DFT results

| formula | method | remark | result |
|---|---|---|---|
| Cmcm ZrSi2(021) on P63/mmc AuSn(10-10) | r2SCAN+rVV10 | - | work per unit area to separate the interface into two free surfaces 1.59 J m-2; minimum interfacial distance 2.44 angstrom; Φ(ZrSi2) − Φ(AuSn) 0.522 eV |
| W(110) on polar orthorhombic hafnia-type ZrO2(210) | r2SCAN+rVV10 | this method failed a lab check: a work of adhesion's change between two substrates | reversible work per unit area to separate the interface into two free surfaces 1.75 J m-2; work of adhesion (capped at twice the metal surface energy) 1.75 J m-2; angle of contact 123 degrees |
| Fm-3m PtSn2(110) on Pnma PdGe(101) | r2SCAN+rVV10 | - | work per unit area to separate the interface into two free surfaces 1.69 J m-2; minimum interfacial distance 2.60 angstrom; Φ(PtSn2) − Φ(PdGe) -0.16 eV |
| Nb2GaC(0001) with a WC(10-11) overlayer | r2SCAN+rVV10 | - | work per unit area to separate the interface into two free surfaces 5.45 J m-2; minimum interfacial distance 2.33 angstrom; Φ(WC) − Φ(Nb2GaC) -0.51 eV |
| Pbam Ca2SnO4(010) on Pnma LaGaO3(110) | r2SCAN+rVV10 | - | work per unit area to separate the interface into two free surfaces 1.79 J m-2; minimum interfacial distance 1.95 angstrom; interface dipole (ID) -1.34 eV |
| Zn2SnO4(010) [spinel (110)] with a Cr(100) overlayer | r2SCAN+rVV10 | this method failed a lab check: work of separation | work per unit area to separate the interface into two free surfaces 3.19 J m-2 |
| Mo2N(001) with an Ir3Ge7(100) overlayer | r2SCAN+rVV10 | - | work per unit area to separate the interface into two free surfaces 2.76 J m-2; minimum interfacial distance 2.60 angstrom |
| TiC(100) with a Ti5Si3(10-10) overlayer | r2SCAN+rVV10 | - | work per unit area to separate the interface into two free surfaces 3.66 J m-2; minimum interfacial distance 2.03 angstrom; Φ(Ti5Si3) − Φ(TiC) -0.856 eV |
| Ti(0001) on Li2SiO3(100) | r2SCAN+rVV10 | this method failed its lab check | reversible work per unit area to separate the interface into two free surfaces 1.04 J m-2; work of adhesion (capped at twice the metal surface energy) 1.04 J m-2; angle of contact 124 degrees |
| R-3m Bi2GeTe4(0001) on R-3m Bi2Se3(0001) | r2SCAN+rVV10 | - | work per unit area to separate the interface into two free surfaces 0.31 J m-2; minimum interfacial distance 3.76 angstrom |
| Immm Rb2PtS2(001) on R-3c Al2O3(11-23) | r2SCAN+rVV10 | - | work per unit area to separate the interface into two free surfaces 0.858 J m-2; minimum interfacial distance 2.44 angstrom; interface dipole (ID) -3.18 eV |
| TiAlN2(001) [rock salt (100)] with a V3Sb(110) overlayer | r2SCAN+rVV10 | - | work per unit area to separate the interface into two free surfaces 4.16 J m-2; minimum interfacial distance 2.02 angstrom; Φ(V3Sb) − Φ(TiAlN2) 2.14 eV |
| SrHBr(001) with an AlN(10-10) overlayer | r2SCAN+rVV10 | - | work per unit area to separate the interface into two free surfaces 0.388 J m-2; minimum interfacial distance 2.62 angstrom; interface dipole (ID) 0.712 eV |
| Sb2S3(100) with a BiOBr(001) overlayer | r2SCAN+rVV10 | - | work per unit area to separate the interface into two free surfaces 0.216 J m-2; minimum interfacial distance 3.48 angstrom; interface dipole (ID) -0.0842 eV |
| P63/mmc Ti2AlN(0001) on I41/amd BaCu2O2(100) | r2SCAN+rVV10 | this method failed a lab check: work of separation | work per unit area to separate the interface into two free surfaces 3.01 J m-2 |
| Bi2O2Te(101) with a hexagonal BN(0001) overlayer, coincidence cell 3 | r2SCAN+rVV10 | - | work per unit area to separate the interface into two free surfaces 0.335 J m-2; minimum interfacial distance 3.25 angstrom; interface dipole (ID) -0.258 eV |